Simulation summary

We ran r2SCAN on La$_5$Al$_2$Sn$_2$ [#64] and found that its electric field gradient V$_{zz}$ at Al is -0.96 ×10²¹ V/m², its asymmetry parameter of the electric field gradient at Al is 0.38, its Al quadrupolar coupling magnitude is 3.39 MHz, its position of the highest-frequency peak in the aluminum NQR spectrum is 0.989 MHz, its electric field gradient V$_{zz}$ at Sn is 10.2 ×10²¹ V/m² and its asymmetry parameter of the electric field gradient at Sn is 0.18.

When CsMgPS$_4$ [#11] is calculated with r2SCAN+rVV10, the electric field gradient V$_{zz}$ at Cs is 6.49 ×10²¹ V/m², the asymmetry parameter of the electric field gradient at Cs is 0.28, the Cs quadrupolar coupling magnitude is 0.538 MHz, the position of the highest-frequency peak in the cesium NQR spectrum is 0.114 MHz, the electric field gradient V$_{zz}$ at Mg is -1.23 ×10²¹ V/m² and the asymmetry parameter of the electric field gradient at Mg is 0.44.

We ran r2SCAN+rVV10 on RbI$_4$Br [#2] and found that its electric field gradient V$_{zz}$ at Rb is -2.70 ×10²¹ V/m², its asymmetry parameter of the electric field gradient at Rb is 0.22, its Rb quadrupolar coupling magnitude is 8.73 MHz, its position of the highest-frequency peak in the rubidium NQR spectrum is 4.40 MHz, its electric field gradient V$_{zz}$ at Br is -29.6 ×10²¹ V/m² and its asymmetry parameter of the electric field gradient at Br is 0.37.

We ran r2SCAN on Sc$_2$Ag$_4$In$_3$ [#164] and found that its electric field gradient V$_{zz}$ at Sc is -0.28 ×10²¹ V/m², its asymmetry parameter of the electric field gradient at Sc is 0.00, its Sc quadrupolar coupling magnitude is 1.50 MHz and its position of the highest-frequency peak in the scandium NQR spectrum is 0.321 MHz.

We ran r2SCAN on CoIr [#141] and found that its electric field gradient V$_{zz}$ at Co is 3.04 ×10²¹ V/m², its asymmetry parameter of the electric field gradient at Co is 0.00, its Co quadrupolar coupling magnitude is 30.9 MHz and its position of the highest-frequency peak in the cobalt NQR spectrum is 6.61 MHz.

When ZrPd$_3$ [#194] is calculated with r2SCAN, the electric field gradient V$_{zz}$ at Zr is -4.48 ×10²¹ V/m², the asymmetry parameter of the electric field gradient at Zr is 0.00, the Zr quadrupolar coupling magnitude is 19.1 MHz, the position of the highest-frequency peak in the zirconium NQR spectrum is 5.72 MHz, the electric field gradient V$_{zz}$ at Pd is 9.23 ×10²¹ V/m² and the asymmetry parameter of the electric field gradient at Pd is 0.07.

We ran r2SCAN on CoGeON [#123] and found that its electric field gradient V$_{zz}$ at Co is -14.6 ×10²¹ V/m², its asymmetry parameter of the electric field gradient at Co is 0.01, its Co quadrupolar coupling magnitude is 148 MHz, its position of the highest-frequency peak in the cobalt NQR spectrum is 31.7 MHz, its electric field gradient V$_{zz}$ at Ge is 9.62 ×10²¹ V/m² and its asymmetry parameter of the electric field gradient at Ge is 0.08.

When CuZn(SeO$_3$)$_2$ [#14] is calculated with r2SCAN+U, the electric field gradient V$_{zz}$ at Cu is -18.7 ×10²¹ V/m², the asymmetry parameter of the electric field gradient at Cu is 0.18, the Cu quadrupolar coupling magnitude is 99.7 MHz, the position of the highest-frequency peak in the copper NQR spectrum is 50.1 MHz, the electric field gradient V$_{zz}$ at Zn is -10.5 ×10²¹ V/m² and the asymmetry parameter of the electric field gradient at Zn is 0.55.

When Pb$_2$ZnCoO$_6$ [#146] is calculated with r2SCAN+U, the electric field gradient V$_{zz}$ at Zn is 2.89 ×10²¹ V/m², the asymmetry parameter of the electric field gradient at Zn is 0.00, the Zn quadrupolar coupling magnitude is 8.53 MHz, the position of the highest-frequency peak in the zinc NQR spectrum is 2.56 MHz, the electric field gradient V$_{zz}$ at Co is 10.0 ×10²¹ V/m² and the asymmetry parameter of the electric field gradient at Co is 0.00.

When NiPdAs$_4$ [#14] is calculated with r2SCAN, the electric field gradient V$_{zz}$ at Ni is -2.42 ×10²¹ V/m², the asymmetry parameter of the electric field gradient at Ni is 0.26, the Ni quadrupolar coupling magnitude is 9.50 MHz and the position of the highest-frequency peak in the nickel NQR spectrum is 4.80 MHz.

We ran r2SCAN+rVV10 on CaAuBi$_2$ [#129] and found that its electric field gradient V$_{zz}$ at Ca is -0.36 ×10²¹ V/m², its asymmetry parameter of the electric field gradient at Ca is 0.00, its Ca quadrupolar coupling magnitude is 0.358 MHz and its position of the highest-frequency peak in the calcium NQR spectrum is 0.077 MHz.

We ran r2SCAN on ZrPt$_3$Zn$_2$ [#164] and found that its electric field gradient V$_{zz}$ at Zr is -4.55 ×10²¹ V/m², its asymmetry parameter of the electric field gradient at Zr is 0.00, its Zr quadrupolar coupling magnitude is 19.4 MHz and its position of the highest-frequency peak in the zirconium NQR spectrum is 5.81 MHz.

When CsTl$_2$MnBr$_6$ [#14] is calculated with r2SCAN+U+rVV10, the electric field gradient V$_{zz}$ at Cs is 10.8 ×10²¹ V/m², the asymmetry parameter of the electric field gradient at Cs is 0.61, the Cs quadrupolar coupling magnitude is 0.898 MHz, the position of the highest-frequency peak in the cesium NQR spectrum is 0.185 MHz, the electric field gradient V$_{zz}$ at Tl is -3.72 ×10²¹ V/m² and the asymmetry parameter of the electric field gradient at Tl is 0.61.

We ran r2SCAN on Ca$_2$Pd$_3$Ga$_9$ [#15] and found that its electric field gradient V$_{zz}$ at Ca is 0.41 ×10²¹ V/m², its asymmetry parameter of the electric field gradient at Ca is 0.19, its Ca quadrupolar coupling magnitude is 0.403 MHz and its position of the highest-frequency peak in the calcium NQR spectrum is 0.086 MHz.

We ran r2SCAN on Zr$_3$Co$_8$Ga [#156] and found that its electric field gradient V$_{zz}$ at Ga is -0.40 ×10²¹ V/m², its asymmetry parameter of the electric field gradient at Ga is 0.00, its Ga quadrupolar coupling magnitude is 1.63 MHz and its position of the highest-frequency peak in the gallium NQR spectrum is 0.817 MHz.

When K$_2$MgHf$_2$Te$_6$ [#12] is calculated with r2SCAN+rVV10, the electric field gradient V$_{zz}$ at K is -1.13 ×10²¹ V/m², the asymmetry parameter of the electric field gradient at K is 0.03, the K quadrupolar coupling magnitude is 1.64 MHz, the position of the highest-frequency peak in the potassium NQR spectrum is 0.822 MHz, the electric field gradient V$_{zz}$ at Mg is -0.30 ×10²¹ V/m² and the asymmetry parameter of the electric field gradient at Mg is 0.05.

When LiSr$_2$TcH$_6$ [#164] is calculated with r2SCAN, the electric field gradient V$_{zz}$ at H is 0.69 ×10²¹ V/m², the asymmetry parameter of the electric field gradient at H is 0.06, the H quadrupolar coupling magnitude is 0.048 MHz and the position of the highest-frequency peak in the hydrogen NQR spectrum is 0.036 MHz.

We ran r2SCAN on Co$_3$AlSi$_5$ [#15] and found that its electric field gradient V$_{zz}$ at Al is -0.10 ×10²¹ V/m², its asymmetry parameter of the electric field gradient at Al is 0.32, its Al quadrupolar coupling magnitude is 0.355 MHz and its position of the highest-frequency peak in the aluminum NQR spectrum is 0.104 MHz.

We ran r2SCAN on Ca$_2$NiC$_4$ [#72] and found that its electric field gradient V$_{zz}$ at Ca is -1.62 ×10²¹ V/m², its asymmetry parameter of the electric field gradient at Ca is 0.82, its Ca quadrupolar coupling magnitude is 1.60 MHz, its position of the highest-frequency peak in the calcium NQR spectrum is 0.318 MHz, its electric field gradient V$_{zz}$ at Ni is 0.72 ×10²¹ V/m² and its asymmetry parameter of the electric field gradient at Ni is 0.98.

We ran r2SCAN on Na$_5$PaO$_5$ [#12] and found that its electric field gradient V$_{zz}$ at Pa is 15.4 ×10²¹ V/m² and its asymmetry parameter of the electric field gradient at Pa is 0.58.

We ran r2SCAN on CaPtRhO$_6$ [#163] and found that its electric field gradient V$_{zz}$ at Ca is -0.70 ×10²¹ V/m², its asymmetry parameter of the electric field gradient at Ca is 0.00, its Ca quadrupolar coupling magnitude is 0.691 MHz, its position of the highest-frequency peak in the calcium NQR spectrum is 0.148 MHz, its electric field gradient V$_{zz}$ at Rh is 2.52 ×10²¹ V/m² and its asymmetry parameter of the electric field gradient at Rh is 0.00.

We ran r2SCAN on Pu2Au3Al4Si2 [Cmmm] and found that its electric field gradient V$_{zz}$ at Si is 2.77 ×10²¹ V/m².

We ran r2SCAN on Sr$_2$MgNi$_2$ [#71] and found that its electric field gradient V$_{zz}$ at Sr is 5.14 ×10²¹ V/m², its asymmetry parameter of the electric field gradient at Sr is 0.88, its Sr quadrupolar coupling magnitude is 37.9 MHz, its position of the highest-frequency peak in the strontium NQR spectrum is 5.90 MHz, its electric field gradient V$_{zz}$ at Mg is 1.76 ×10²¹ V/m² and its asymmetry parameter of the electric field gradient at Mg is 0.44.

When TaGeAs [#129] is calculated with r2SCAN, the electric field gradient V$_{zz}$ at Ta is -18.6 ×10²¹ V/m², the asymmetry parameter of the electric field gradient at Ta is 0.00, the Ta quadrupolar coupling magnitude is 1428 MHz, the position of the highest-frequency peak in the tantalum NQR spectrum is 306 MHz, the electric field gradient V$_{zz}$ at Ge is -12.3 ×10²¹ V/m² and the asymmetry parameter of the electric field gradient at Ge is 0.00.